Within r²SCAN+rVV10 with HSE06 band edges, rhombohedral Sb₂Te₃(0001) deposited on cubic GaSb(111)A is found to have a valence band discontinuity ΔE_v (positive if higher in Sb₂Te₃) of -0.383 eV and a conduction band discontinuity ΔE_c (positive if higher in Sb₂Te₃) of -0.785 eV.